Calculated properties

Ir₃Hf₂Sc₂ (R3̄m)
functional: r²SCAN
volume of the unit cell (hexagonal axes): 398.8 Å³
number of formula units Z: 3

WNbSSe₃ (Pmm2)
functional: rVV10
volume of the unit cell: 258.1 Å³
number of atoms in the cell: 12
volume per atom: 21.51 Å³

RuTc₅Sb (P2₁/m)
functional: r²SCAN
volume of the unit cell (Z = 10): 1119 Å³

Y3Co13B2 (P6/mmm)
functional: r²SCAN
volume of the unit cell: 230.2 Å³
number of atoms in the cell: 18
volume per atom: 12.79 Å³

Li4BaAl (P-3m1)
functional: r²SCAN
volume of the unit cell (12 atoms): 322.4 Å³

B2 GaCo
functional: r²SCAN
volume of the unit cell: 23.19 Å³
number of atoms in the cell: 2

Ru₃NiZr₄ (Pmmm)
functional: r²SCAN
volume of the unit cell: 137.1 Å³
number of atoms in the cell: 8

Sn₃Bi₂Sb₆ (R3m)
functional: GGA-PBEsol
volume of the unit cell (hexagonal axes, 33 atoms): 983.4 Å³

NbMoN2 (Pmm2)
functional: PET-OMat-S (machine-learned potential)
volume of the unit cell: 42.46 Å³
number of formula units Z: 1

Ag₂Pt₃ (R3̄m)
functional: GGA-PBEsol
volume of the unit cell (hexagonal axes): 232.3 Å³
number of formula units Z: 3
volume per atom: 15.48 Å³

Al₇P₄As₃ (R3)
functional: GGA-PBEsol
volume of the unit cell (hexagonal axes, Z = 3): 901.7 Å³

Au₂Cs₃Cl (P4/mmm)
functional: rMS-RPBEl
volume of the unit cell (Z = 1): 269.5 Å³

BaLi₂SiSe₄ (Ama2)
functional: HSEsol
volume of the unit cell (Z = 4): 804.2 Å³
volume per atom: 25.13 Å³

HfTa3C2 (P3m1)
functional: r²SCAN
volume of the unit cell (6 atoms): 85.98 Å³
volume per atom: 14.33 Å³

MoTiTe₄ (P6̄m2)
functional: rev-vdW-DF2
volume of the unit cell (6 atoms): 156.6 Å³

HfSn2GeO8 (P2/m)
functional: SevenNet-l3i5 (machine-learned potential)
volume of the unit cell: 143.2 Å³
number of atoms in the cell: 12

zinc blende gallium nitride
functional: PBE+D3(BJ)
volume of the unit cell (8 atoms): 93.22 Å³

ordered Mg₀.₅Zn₀.₅O (P3m1)
functional: rigid-ion Morse (force field)
volume of the unit cell (4 atoms): 47.37 Å³
volume per atom: 11.84 Å³

mercury tungstate (HgWO₄) (C2/c)
functional: r2SCAN+rVV10
volume of the unit cell: 320.6 Å³
number of atoms in the cell: 24

In₄CdP₄Se (R3m)
functional: r²SCAN
volume of the unit cell (hexagonal axes): 789.6 Å³
number of formula units Z: 3
volume per atom: 26.32 Å³

NaCl-type strontium sulfide
functional: GGA-PBE
volume of the unit cell: 222.1 Å³
number of formula units Z: 4
volume per atom: 27.77 Å³

potassium bismuth sulfide (KBiS₂) (Imma)
functional: revPBE
volume of the unit cell: 896.6 Å³
number of atoms in the cell: 32

Ti₂MnBr₆ (C2/m)
functional: r2SCAN+U+rVV10
volume of the unit cell: 487.1 Å³
number of atoms in the cell: 18

Cu₄ScY₃ (Im3̄m)
functional: GGA-PBEsol
volume of the unit cell (Z = 2): 307.7 Å³